crystal	symmetry	case	measured	theory	result
Sc5RhCu4	P4/mmm, tetragonal	-	-	r2SCAN	energy above hull 5 meV/atom; cohesive energy 4.54 eV/atom; states at Fermi level 0.61 per eV per atom; unenhanced Sommerfeld coefficient 14.5 mJ/(mol K²); density 5.72 g/cm³
Nb2C	P-3m1	-	Nb2C (orthorhombic): Sommerfeld coefficient 0.84 mJ/(mol K²) (low-temperature specific heat)	PBEsol+DMFT	electronic heat capacity coefficient γ 2.946 mJ/(mol K²)
La2AgAl	P4/mmm, tetragonal	-	-	r2SCAN	energy above hull 34 meV/atom; cohesive energy 3.91 eV/atom; states at Fermi level 0.81 per eV per atom; unenhanced Sommerfeld coefficient 7.60 mJ/(mol K²); density 6.20 g/cm³
Ca3CoC4	C2/m, monoclinic	-0.5% (100) biaxial strain	-	PBEsol+DMFT	electronic heat capacity coefficient γ 17.840 mJ/(mol K²)